First-principles data

Calculations on Ge7Si9 (Pm) with r2SCAN meta-GGA (remark: signs depend on the cell's orientation) yield a piezoelectric modulus d31 of 0.0 pC/N, a piezoelectric modulus d32 of 0.0 pC/N, a piezoelectric modulus d33 of 0.0 pC/N and a piezoelectric modulus d35 of 0.0 pC/N.
Calculations on cubic VRuAs (F4̄3m) with r2SCAN meta-GGA (remark: signs depend on the cell's orientation) yield a piezoelectric modulus d14 of -22.0 pC/N.